Calculated properties

With r²SCAN+U shifted to the HSE06 gap, we obtain for Ca3Fe7Si6O24 in P1 a calculated absorption threshold measured from the band-gap energy of 0.30 eV, a direct absorption onset at α = 10 μm⁻¹ of 4.04 eV, a linear absorption coefficient (direct transitions, 589 nm) of 0.00 per μm and an ideal PCE at 0.5 μm absorber thickness (direct transitions only) of 4.5 %.